First-principles data

formula  space group  case  theory  remark  result
Al2AsCuSe2  No. 119  positive charge carriers (holes)  r2SCAN with spin–orbit coupling  The undoped crystal's own electrons and holes change the coefficient by 10 μV/K or more up to 10¹⁸ per cm³ at 900 K, and the second set's often at heavier doping and lower temperature too. Those values hang on the gap, and on giving electrons and holes the same relaxation time. r2SCAN usually makes a gap too narrow. HSE06 gives these bands a gap of 1.77 eV  peak relaxation-time-normalized power factor at 300 K 14 ×10¹⁰ W/(m K² s); peak relaxation-time-normalized power factor at 600 K 39 ×10¹⁰ W/(m K² s); peak relaxation-time-normalized power factor at 900 K 57 ×10¹⁰ W/(m K² s)
La2NiSnO6  P21/c  at 300 K  r2SCAN+U  -  frequency below which phonons contribute 50% of κ_L in 100 nm grains 62 1/cm; frequency below which phonons contribute 90% of κ_L in 100 nm grains 217 1/cm
FePt(001) (P4/mmm)/AlP(100) (F-43m)  -  -  r2SCAN+rVV10  this method failed a lab check: work of separation  separation work 2.85 J m⁻²
Al3MnSb3Se  No. 25  wavelength: 248  HSE06 with independent particles  -  HSE06 absorption coefficient at 248 nm 135.50 per μm; electronic dielectric constant ε_∞ (HSE06, IPA) 8.38
amorphous Sc0.7Nb0.3O1.8/Si interface  -  -  dielectric-dependent PBE0  a learned potential made the glass; this method failed its lab check  calculated band gap of the dielectric 5.448 eV
CCa4N4  No. 62  -  r²SCAN  -  lattice vibrational free energy at 50 K 72 meV per atom; lattice vibrational free energy at 100 K 71 meV per atom; lattice vibrational free energy at 200 K 61 meV per atom; lattice vibrational free energy at 298 K 43 meV per atom; lattice vibrational free energy at 600 K -48 meV per atom; lattice vibrational free energy at 1000 K -222 meV per atom
TiN(100) (Fm-3m)/Li3P(0001) (P6_3/mmc)  -  -  r2SCAN+rVV10  -  minimum distance across the interface d_min 1.92 angstrom; interfacial dipole energy 0.951 eV
Ca2PdPt3Si4  No. 115  -  r²SCAN  -  Pd NQCC (absolute value) 92.6 MHz; highest Pd NQR frequency 27.8 MHz
Co4Ga5Ti  No. 123  -  r²SCAN  -  D(E_F) 0.45 per eV per atom
Sc2TiMnSi2  P-4m2  -  r²SCAN  -  3p orbital population per Si atom (occupied states) 3.4; E_F-referenced center of mass of the occupied Si 3p partial DOS -2.70 eV
PbMnCl6  R-3m  -  r2SCAN+U+rVV10 shifted to the HSE06 gap  -  calculated offset of the absorption onset above the band gap 0.13 eV; direct-transition absorption onset at α = 10 × 10⁴ cm⁻¹ 2.30 eV; direct absorption coefficient at 589 nm 1.0 per μm; ideal solar cell efficiency η (thickness L = 0.5 μm, direct absorption) 19.1 %
BeN2Ti  No. 115  -  the RPA on formation and cohesion (on r2SCAN's orbitals)  from hcp Ti  ΔE_f^RPA -1.17 eV/atom
BPPd6  No. 148  -  r²SCAN  -  average imaginary part of the interband relative permittivity (800–2500 nm) 38
CsMo3S3  No. 176  -  r2SCAN with spin–orbit coupling  The undoped crystal's own electrons and holes change the coefficient by 10 μV/K or more up to 10²⁰ per cm³ at 300 K, up to 10²⁰ at 600 K and up to 10²⁰ at 900 K, and the second set's often at heavier doping and lower temperature too. Those values, of which some even have their sign reversed, hang on the gap, and on giving electrons and holes the same relaxation time. r2SCAN usually makes a gap too narrow. HSE06 gives these bands a gap of 0.02 eV  relaxation-time-normalized electrical conductivity of the undoped crystal at 300 K 58 ×10¹⁸ per Ω m s; relaxation-time-normalized electrical conductivity of the undoped crystal at 600 K 68 ×10¹⁸ per Ω m s; relaxation-time-normalized electrical conductivity of the undoped crystal at 900 K 70 ×10¹⁸ per Ω m s
ordered Ga0.5Al0.5P  No. 122  V_{P}, in the growth that favours it most  r2SCAN with HSE06 band edges  further charges may be stable  E_form at the VBM (q = -3) 9.47 eV
Br6CeCsNa2  No. 146  -  r2SCAN+U  -  E_hull 37 meV per atom; theoretical density 3.68 g/cm^3
BaZrN2  P4/nmm  V on Zr's site  r2SCAN with HSE06 band edges  further charges may be stable  spectral width of the emission at T = 300 K (h⁺ capture, initial q = 0) 0.41 eV
Sc2Cr2Co15  R-3m  -  r²SCAN  -  mean Sc Bader volume 10.8 Å^3; mean Cr Bader volume 11.0 Å^3; mean Co Bader volume 12.7 Å^3
AgGeO6Te  No. 15  -  r²SCAN  without LO-TO splitting  maximum zone-center phonon frequency (no LO-TO splitting) 714 1/cm
CdSe(10-10) (P6_3mc)/SiC(110) (F-43m)  -  -  r2SCAN+rVV10  -  separation work 1.02 J m⁻²; minimum distance across the interface d_min 2.28 angstrom; interfacial dipole energy 0.32 eV
Fe3Ir5  No. 65  -  r²SCAN  -  mean Fe Bader volume 9.3 Å^3; mean Ir Bader volume 16.1 Å^3
R-3m CsICl2(11-20) on R-3m Ge4As2Te7(0001)  -  -  r2SCAN+rVV10 with HSE06 band edges  -  valence band offset (CsICl2 relative to Ge4As2Te7) -2.11 eV; conduction band offset (CsICl2 relative to Ge4As2Te7) 0.931 eV
Al3Ru4Si  No. 166  -  r²SCAN  -  CIELAB lightness 57; redness (a*) 5; CIE 1976 b* coordinate -16; chroma C* 17
Ag9GaIn2  No. 123  -  r²SCAN  -  mean Ag Bader volume 18.0 Å^3; mean In Bader volume 18.3 Å^3; mean Ga Bader volume 15.8 Å^3
Cu3NbS3Se  No. 160  at 300 K  r²SCAN  -  heat-carrier mean free path (median) 79 nm; median phonon group velocity (heat-carrying modes) 2.3 km s⁻¹; median phonon lifetime (heat-carrying modes) 32 ps
HfN on SiGe(110)  -  -  r2SCAN with HSE06 band edges  this method failed a lab check: a barrier's change between two nitrides or other such compounds on Si or Ge  φ_Bn 0.826 eV; φ_Bp 0.208 eV
Pd2In  Pnma  (010) surface, 8.4 Å film  PBEsol  -  average DOS within approximately ±0.2 eV of the Fermi level 0.440 states/eV per atom
HfMg6N2  No. 164  -  r²SCAN  -  total magnetic moment per atom 0.00 μ_B/atom
ordered AgIn0.5Ga0.5TeSe(11-1) surface  No. 5  terminated by Ag over Se, from the bulk band edges  r2SCAN+rVV10  -  surface ionization potential 5.43 eV
CuRbS4Y2  No. 63  -  r2SCAN with spin–orbit coupling  The undoped crystal's own electrons and holes change the coefficient by 10 μV/K or more up to 10¹⁸ per cm³ at 900 K, and the second set's often at heavier doping and lower temperature too. Those values hang on the gap, and on giving electrons and holes the same relaxation time. r2SCAN usually makes a gap too narrow  thermoelectric power of the undoped crystal parallel to the a axis at 600 K -469 μV/K; thermoelectric power of the undoped crystal parallel to the a axis at 900 K -368 μV/K; Seebeck coefficient S_b of the undoped material at 600 K -1057 μV/K; Seebeck coefficient S_b of the undoped material at 900 K -766 μV/K
As3SbSe2Te4  R3m  -  HSE06+D3(BJ)  -  E_f -0.03 eV/atom
monoclinic CuF2(110) surface  -  terminated by a half layer of F over a half layer of Cu, a half layer of F and Cu, from the bulk band edges  r²SCAN  -  surface electron affinity 5.79 eV